DFT results

According to r2SCAN+rVV10, GeMnO2 (Cmc21) ((010)-plane biaxial strain: +2%, cell clamped out of plane) (remark: doubtful) has a hole mass (harmonic mean over directions) of 1.629 m_e.

At the r2SCAN shifted to the HSE06 gap + SOC level, F5Pb2Rb (Immm) shows a refractive index at 589 nm (along a) of 1.80, a refractive index at 589 nm (along b) of 1.77 and a refractive index at 589 nm (along c) of 1.79.

According to r2SCAN, CsGaH4 (P42/nmc) has a formation energy of -0.28 eV/atom.

At the HSE06 level, Mg4HgSe2Te3 (Imm2) shows a formation energy of -1.02 eV/atom.

According to HSE06, an Y interstitial (Y(i)) in FOY (Pnma) has a transition level above valence band (+3/+2) of 4.18 eV, a transition level below conduction band (+3/+2) of 2.48 eV, a transition level above valence band (+2/+1) of 4.56 eV, a transition level below conduction band (+2/+1) of 2.10 eV, a transition level above valence band (+1/0) of 5.70 eV and a transition level below conduction band (+1/0) of 0.96 eV.

According to r2SCAN, S2Sc6Se3Te (C2/m) has a mean Bader charge (Sc) of 1.57 e, a mean Bader charge (Te) of -1.37 e, a mean Bader charge (Se) of -1.49 e and a mean Bader charge (S) of -1.79 e.

According to PET-MAD-S 1.6+D3(BJ) (machine-learned potential), AtBe2P (I-42d) has a volume of 20.2 Å³/atom.

According to r2SCAN, La3NiPt2Sn2Zn (Amm2) has a nearest neighbours (Ni–Sn) of 2.69 Å, a nearest neighbours (Ni–Zn) of 2.71 Å, a nearest neighbours (Pt–Zn) of 2.95 Å and a nearest neighbours (La–Pt) of 3.04 Å.